{"formula": "Ba3Mg2Cd4As6", "sg": "I4/mmm, no. 139", "case": "carriers: both", "xc": "HSE", "minimum vertical separation between the two highest valence bands near the VBM (HSE06) [eV]": 0.31, "electron–hole directional contrast (HSE06)": 91.9, "HSE06 max(⟨m_e*⟩, ⟨m_h*⟩) [mₑ]": 0.52}